r2SCAN shifted to the HSE06 gap predicts that Ca2SnRuO6 [P21/c] has a calculated energy difference ΔE (absorption onset minus band gap) of 0.09 eV, a direct absorption edge (α = 10 μm⁻¹) of 2.08 eV and a η_max of an ideal 0.5 μm thick solar cell (direct transitions only) of 16.5 %. r2SCAN+rVV10 shifted to the HSE06 gap gives K2SrPaS4 [P2/m] a calculated energy difference ΔE (absorption onset minus band gap) of 0.19 eV, a direct absorption edge (α = 10 μm⁻¹) of 4.86 eV, a linear absorption coefficient (direct transitions, 589 nm) of 0.00 per μm and a η_max of an ideal 0.5 μm thick solar cell (direct transitions only) of 13.7 %. r2SCAN+U+rVV10 shifted to the HSE06 gap predicts that CsMgTiI6 [C2] has a calculated energy difference ΔE (absorption onset minus band gap) of 0.31 eV, a direct absorption edge (α = 10 μm⁻¹) of 3.58 eV, a linear absorption coefficient (direct transitions, 589 nm) of 0.00 per μm and a η_max of an ideal 0.5 μm thick solar cell (direct transitions only) of 9.0 %. r2SCAN+rVV10 shifted to the HSE06 gap gives CaCuSbTe3 [P21/m] a calculated energy difference ΔE (absorption onset minus band gap) of 0.42 eV, a direct absorption edge (α = 10 μm⁻¹) of 1.79 eV, a linear absorption coefficient (direct transitions, 589 nm) of 18 per μm and a η_max of an ideal 0.5 μm thick solar cell (direct transitions only) of 22.4 %. r2SCAN shifted to the HSE06 gap gives KCrHfS4 [P2/m] a calculated energy difference ΔE (absorption onset minus band gap) of 0.19 eV, a direct absorption edge (α = 10 μm⁻¹) of 2.65 eV, a linear absorption coefficient (direct transitions, 589 nm) of 0.00 per μm and a η_max of an ideal 0.5 μm thick solar cell (direct transitions only) of 14.0 %. r2SCAN+U shifted to the HSE06 gap gives Ta2MoO6 [P-31m] a calculated energy difference ΔE (absorption onset minus band gap) of 0.38 eV, a direct absorption edge (α = 10 μm⁻¹) of 1.48 eV, a linear absorption coefficient (direct transitions, 589 nm) of 9.2 per μm and a η_max of an ideal 0.5 μm thick solar cell (direct transitions only) of 19.8 %. r2SCAN+rVV10 shifted to the HSE06 gap gives Cs2CeSm2S6 [C2/m] (remark: 4f levels left out) a calculated energy difference ΔE (absorption onset minus band gap) of 0.14 eV, a direct absorption edge (α = 10 μm⁻¹) of 2.80 eV, a linear absorption coefficient (direct transitions, 589 nm) of 0.00 per μm and a η_max of an ideal 0.5 μm thick solar cell (direct transitions only) of 9.4 %. r2SCAN shifted to the HSE06 gap gives AlTa2O6 [P42/mnm] a calculated energy difference ΔE (absorption onset minus band gap) of 0.07 eV, a direct absorption edge (α = 10 μm⁻¹) of 1.64 eV, a linear absorption coefficient (direct transitions, 589 nm) of 7.2 per μm and a η_max of an ideal 0.5 μm thick solar cell (direct transitions only) of 28.0 %. r2SCAN+rVV10 shifted to the HSE06 gap gives ordered Cs1.5K0.5AuBi [Pm] a calculated energy difference ΔE (absorption onset minus band gap) of 0.29 eV, a direct absorption edge (α = 10 μm⁻¹) of 2.02 eV, a linear absorption coefficient (direct transitions, 589 nm) of 16 per μm and a η_max of an ideal 0.5 μm thick solar cell (direct transitions only) of 24.6 %. r2SCAN+rVV10 shifted to the HSE06 gap gives Y3GaTe6 [Cmc21] a calculated energy difference ΔE (absorption onset minus band gap) of 0.29 eV, a direct absorption edge (α = 10 μm⁻¹) of 2.48 eV, a linear absorption coefficient (direct transitions, 589 nm) of 7.1 per μm and a η_max of an ideal 0.5 μm thick solar cell (direct transitions only) of 22.5 %. r2SCAN shifted to the HSE06 gap gives Fr2Rb3AtO6 [C2/m] a calculated energy difference ΔE (absorption onset minus band gap) of 0.50 eV, a direct absorption edge (α = 10 μm⁻¹) of 3.46 eV, a linear absorption coefficient (direct transitions, 589 nm) of 0.00 per μm and a η_max of an ideal 0.5 μm thick solar cell (direct transitions only) of 5.4 %. r2SCAN+U shifted to the HSE06 gap predicts that 6H hexagonal perovskite Ba3Cr2MoO9 has a calculated energy difference ΔE (absorption onset minus band gap) of 0.13 eV, a direct absorption edge (α = 10 μm⁻¹) of 2.77 eV, a linear absorption coefficient (direct transitions, 589 nm) of 0.00 per μm and a η_max of an ideal 0.5 μm thick solar cell (direct transitions only) of 9.8 %.